formula & space group & system & method & remark & enthalpy of solution at saturation [eV] & ΔV [Å³ per solute atom] \\
\hline
LaFe$_9$Si$_4$ & I4/mcm, No. 140 & dilute S dopant & DFT (r2SCAN) & it replaces Si & 3.35 & 2.7 \\
Sc$_5$Si$_3$ & P6$_3$/mcm, No. 193 & dilute In dopant & DFT (r2SCAN) & it replaces Si & 0.42 & 10.7 \\